Compound  Method  Valence band offset Ev(film) − Ev(substrate) [eV]  Conduction band offset Ec(film) − Ec(substrate) [eV]
I4/mmm SnF4(001) on P21/c Ca3WO6(001)  r2SCAN+rVV10 with HSE06 band edges  -4.44  -3.52